Within PBEsol, MgCd3Hg2Te6 (P3m1) (+3.6% uniaxial strain along [1-100]) (remark: doubtful: differences from other cells or methods may come from unequal k-meshes, smearings or other settings) is found to have a lowest zone-centre optic mode frequency (negative when imaginary) of 16.12 cm⁻¹.
Within r2SCAN+U, CoMnRuO6 (P42nm) is found to have a density of states at the Fermi level of 0.13 per eV per atom.
Pb3Zn3PoO6(PO4)2 (P321) was studied in r²SCAN, where its EFG V_zz (P) equals -1.79 ×10²¹ V/m², its η_Q(P) equals 0.00, its EFG V_zz (Po) equals 0.95 ×10²¹ V/m² and its η_Q(Po) equals 0.00.
PdTeSe (P3m1) was studied in r2SCAN+rVV10, where its intensity reflection coefficient at 450 nm equals 73 %, its intensity reflection coefficient at 550 nm equals 76 %, its intensity reflection coefficient at 633 nm equals 75 % and its intensity reflection coefficient at 650 nm equals 75 %.
SrRuIrAs2 (I-4m2) was studied in HSE06, where its electronic density of states near the Fermi level (within about 0.2 eV) equals 0.285 states/eV per atom.
Mg2CuGe2 (C2/m) was studied in r²SCAN, where its ω_p equals 4.74 eV, its Fermi velocity v_F (rms) equals 7.82 ×10⁵ m/s, its ρ_0 × λ equals 18.1 ×10⁻¹⁶ Ω m², its minimum plasma energy ħω_p equals 3.83 eV, its maximum plasma frequency equals 5.47 eV and its resistivity–mean free path product along the best axis equals 14.2 ×10⁻¹⁶ Ω m².
Within HSE06, VGe2 (P6222) (keeping the TiGe2 lattice) (remark: doubtful) is found to have a lowest zone-centre optic mode frequency (negative when imaginary) of 111.2 cm⁻¹.
Be2GeSiP4 (I-4) was studied in r2SCAN + spin-orbit coupling, where its a-axis electrical conductivity per relaxation time σ/τ of the undoped material at 600 K equals 0.00015 ×10¹⁸ per Ω m s, its a-axis electrical conductivity per relaxation time σ/τ of the undoped material at 900 K equals 0.0096 ×10¹⁸ per Ω m s, its σ_c/τ (undoped, 600 K) equals 0.00013 ×10¹⁸ per Ω m s and its σ_c/τ (undoped, 900 K) equals 0.0081 ×10¹⁸ per Ω m s.